- Sr3Mg11 (space group Immm): r2SCAN meta-GGA distance to the convex hull 61 meV/atom, energy of cohesion 1.75 eV per atom, DOS at the Fermi level 0.55 per eV per atom, unrenormalized Sommerfeld coefficient γ0 18.1 mJ/(mol K²), density 2.15 g/cm^3
- Hf4Fe3Ru (space group P4/mmm): r2SCAN meta-GGA distance to the convex hull 48 meV/atom, energy of cohesion 6.03 eV per atom, DOS at the Fermi level 0.23 per eV per atom, unrenormalized Sommerfeld coefficient γ0 4.24 mJ/(mol K²), density 12.89 g/cm^3, heat of formation with spin-orbit effects included -0.324 eV per atom
- Th4GeAsSe2 (space group P2/m): r2SCAN+rVV10 distance to the convex hull 0.0 meV/atom, energy of cohesion 6.29 eV per atom, DOS at the Fermi level 0.62 per eV per atom, unrenormalized Sommerfeld coefficient γ0 11.68 mJ/(mol K²), density 9.55 g/cm^3, heat of formation with spin-orbit effects included -1.545 eV per atom
- Fe7Ni3 (space group C2/m): r2SCAN meta-GGA distance to the convex hull 39 meV/atom, energy of cohesion 4.70 eV per atom, DOS at the Fermi level 0.68 per eV per atom, unrenormalized Sommerfeld coefficient γ0 16.0 mJ/(mol K²), density 8.17 g/cm^3
- Ca2Ir3Zn (space group R-3m): r2SCAN meta-GGA distance to the convex hull 76 meV/atom, energy of cohesion 5.00 eV per atom, DOS at the Fermi level 0.65 per eV per atom, unrenormalized Sommerfeld coefficient γ0 9.18 mJ/(mol K²), density 11.26 g/cm^3, heat of formation with spin-orbit effects included -0.503 eV per atom
- La2Rh5InB2 (space group P4/mbm): r2SCAN meta-GGA distance to the convex hull 32 meV/atom, energy of cohesion 5.70 eV per atom, DOS at the Fermi level 0.37 per eV per atom, unrenormalized Sommerfeld coefficient γ0 8.7 mJ/(mol K²), density 9.74 g/cm^3
- ZrFe5 (space group P6/mmm): r2SCAN meta-GGA distance to the convex hull 88 meV/atom, energy of cohesion 4.86 eV per atom, DOS at the Fermi level 0.51 per eV per atom, unrenormalized Sommerfeld coefficient γ0 7.20 mJ/(mol K²), density 7.39 g/cm^3
- Er2Fe2Si2C (space group C2/m): r2SCAN meta-GGA distance to the convex hull 0.0 meV/atom, DOS at the Fermi level 0.34 per eV per atom, unrenormalized Sommerfeld coefficient γ0 5.60 mJ/(mol K²), density 8.04 g/cm^3, net magnetic moment excluding 4f moments 0.00 μB per formula unit
- Ca2NiPt3Al4 (space group P-4m2): r2SCAN meta-GGA distance to the convex hull 45 meV/atom, energy of cohesion 4.98 eV per atom, DOS at the Fermi level 0.49 per eV per atom, unrenormalized Sommerfeld coefficient γ0 11.7 mJ/(mol K²), density 7.59 g/cm^3, heat of formation with spin-orbit effects included -0.941 eV per atom
- Cr3Ni12Al (space group P4/mmm): r2SCAN meta-GGA distance to the convex hull 17 meV/atom, energy of cohesion 4.46 eV per atom, DOS at the Fermi level 0.97 per eV per atom, unrenormalized Sommerfeld coefficient γ0 36.6 mJ/(mol K²), density 8.40 g/cm^3
- Zr4MnPd (space group P4/mcc): r2SCAN meta-GGA distance to the convex hull 54 meV/atom, energy of cohesion 5.25 eV per atom, DOS at the Fermi level 0.91 per eV per atom, unrenormalized Sommerfeld coefficient γ0 12.90 mJ/(mol K²), density 7.25 g/cm^3
- HfZn3 (space group R-3m): r2SCAN meta-GGA distance to the convex hull 17 meV/atom, energy of cohesion 2.92 eV per atom, DOS at the Fermi level 0.38 per eV per atom, unrenormalized Sommerfeld coefficient γ0 3.60 mJ/(mol K²), density 9.87 g/cm^3, heat of formation with spin-orbit effects included -0.223 eV per atom
- Hg2In2Cl3 (space group P-1): r2SCAN+rVV10 distance to the convex hull 110 meV/atom, energy of cohesion 2.28 eV per atom, DOS at the Fermi level 0.27 per eV per atom, unrenormalized Sommerfeld coefficient γ0 4.41 mJ/(mol K²), density 6.14 g/cm^3, heat of formation with spin-orbit effects included -0.742 eV per atom
- DyGa6 (space group P4/nbm): r2SCAN meta-GGA distance to the convex hull 0.0 meV/atom, DOS at the Fermi level 0.14 per eV per atom, unrenormalized Sommerfeld coefficient γ0 2.31 mJ/(mol K²), density 7.35 g/cm^3
- HfVGe (space group P4/nmm): r2SCAN meta-GGA distance to the convex hull 0.0 meV/atom, energy of cohesion 5.67 eV per atom, DOS at the Fermi level 0.40 per eV per atom, unrenormalized Sommerfeld coefficient γ0 2.85 mJ/(mol K²), density 10.14 g/cm^3, heat of formation with spin-orbit effects included -0.696 eV per atom
- Mg6In2N (space group Fm-3m): r2SCAN meta-GGA distance to the convex hull 38 meV/atom, energy of cohesion 2.51 eV per atom, DOS at the Fermi level 0.39 per eV per atom, unrenormalized Sommerfeld coefficient γ0 8.28 mJ/(mol K²), density 3.75 g/cm^3
- YPdAgAu (space group F-43m): r2SCAN meta-GGA distance to the convex hull 84 meV/atom, energy of cohesion 4.25 eV per atom, DOS at the Fermi level 0.37 per eV per atom, unrenormalized Sommerfeld coefficient γ0 3.48 mJ/(mol K²), density 10.73 g/cm^3, heat of formation with spin-orbit effects included -0.619 eV per atom
- Zr3CrCo8 (space group R3m): r2SCAN meta-GGA distance to the convex hull 38 meV/atom, energy of cohesion 5.03 eV per atom, DOS at the Fermi level 1.01 per eV per atom, unrenormalized Sommerfeld coefficient γ0 28.4 mJ/(mol K²), density 8.14 g/cm^3
- NbVMn2 (space group P4/mmm): r2SCAN meta-GGA distance to the convex hull 85 meV/atom, energy of cohesion 4.43 eV per atom, DOS at the Fermi level 0.76 per eV per atom, unrenormalized Sommerfeld coefficient γ0 7.12 mJ/(mol K²), density 7.29 g/cm^3
- La3Mg2Ga (space group P-3m1): r2SCAN meta-GGA distance to the convex hull 43 meV/atom, energy of cohesion 3.29 eV per atom, DOS at the Fermi level 1.00 per eV per atom, unrenormalized Sommerfeld coefficient γ0 14.10 mJ/(mol K²), density 5.01 g/cm^3
- Fe4Co (space group I4/mmm): r2SCAN meta-GGA distance to the convex hull 0.0 meV/atom, energy of cohesion 4.79 eV per atom, DOS at the Fermi level 0.41 per eV per atom, unrenormalized Sommerfeld coefficient γ0 4.85 mJ/(mol K²), density 8.12 g/cm^3
- ScRh2Sb (space group P4/mmm): r2SCAN meta-GGA distance to the convex hull 90 meV/atom, energy of cohesion 5.16 eV per atom, DOS at the Fermi level 0.76 per eV per atom, unrenormalized Sommerfeld coefficient γ0 7.16 mJ/(mol K²), density 9.28 g/cm^3, heat of formation with spin-orbit effects included -0.795 eV per atom
- Mg2Rh4AlGe (space group P4/mmm): r2SCAN meta-GGA distance to the convex hull 0.0 meV/atom, energy of cohesion 4.88 eV per atom, DOS at the Fermi level 0.19 per eV per atom, unrenormalized Sommerfeld coefficient γ0 3.52 mJ/(mol K²), density 8.43 g/cm^3
- MgTiSn4 (space group I4/mcm): r2SCAN meta-GGA distance to the convex hull 131 meV/atom, energy of cohesion 3.30 eV per atom, DOS at the Fermi level 0.61 per eV per atom, unrenormalized Sommerfeld coefficient γ0 8.58 mJ/(mol K²), density 6.34 g/cm^3, heat of formation with spin-orbit effects included -0.059 eV per atom
- Ca2CuIn3 (space group Pmm2): r2SCAN meta-GGA distance to the convex hull 56 meV/atom, energy of cohesion 2.98 eV per atom, DOS at the Fermi level 0.33 per eV per atom, unrenormalized Sommerfeld coefficient γ0 4.68 mJ/(mol K²), density 5.45 g/cm^3
- TiAuIn (space group P63/mmc): r2SCAN meta-GGA distance to the convex hull 83 meV/atom, energy of cohesion 3.81 eV per atom, DOS at the Fermi level 0.43 per eV per atom, unrenormalized Sommerfeld coefficient γ0 3.06 mJ/(mol K²), density 10.76 g/cm^3, heat of formation with spin-orbit effects included -0.330 eV per atom
- CrMnPd6 (space group P4/mmm): r2SCAN meta-GGA distance to the convex hull 5 meV/atom, energy of cohesion 4.17 eV per atom, DOS at the Fermi level 0.99 per eV per atom, unrenormalized Sommerfeld coefficient γ0 18.72 mJ/(mol K²), density 10.45 g/cm^3
- La2YPdPt2Sn3 (space group Amm2): r2SCAN meta-GGA distance to the convex hull 12 meV/atom, energy of cohesion 5.24 eV per atom, DOS at the Fermi level 0.33 per eV per atom, unrenormalized Sommerfeld coefficient γ0 7.02 mJ/(mol K²), density 9.68 g/cm^3, heat of formation with spin-orbit effects included -1.088 eV per atom
- Ba12V4O19 (space group C2/m): r2SCAN+U distance to the convex hull 27 meV/atom, DOS at the Fermi level 0.30 per eV per atom, unrenormalized Sommerfeld coefficient γ0 25.2 mJ/(mol K²), density 5.70 g/cm^3
- Y5Ni2Te (space group I4/mcm): r2SCAN meta-GGA distance to the convex hull 22 meV/atom, energy of cohesion 4.60 eV per atom, DOS at the Fermi level 0.77 per eV per atom, unrenormalized Sommerfeld coefficient γ0 14.48 mJ/(mol K²), density 5.84 g/cm^3, heat of formation with spin-orbit effects included -0.578 eV per atom
- Sr2ZrNbO6 (space group P4/mmm): r2SCAN meta-GGA distance to the convex hull 47 meV/atom, energy of cohesion 6.57 eV per atom, DOS at the Fermi level 0.13 per eV per atom, unrenormalized Sommerfeld coefficient γ0 3.2 mJ/(mol K²), density 5.50 g/cm^3
- Ag6CoF12 (space group P-1): r2SCAN+U distance to the convex hull 3 meV/atom, DOS at the Fermi level 0.36 per eV per atom, unrenormalized Sommerfeld coefficient γ0 16.3 mJ/(mol K²), density 5.70 g/cm^3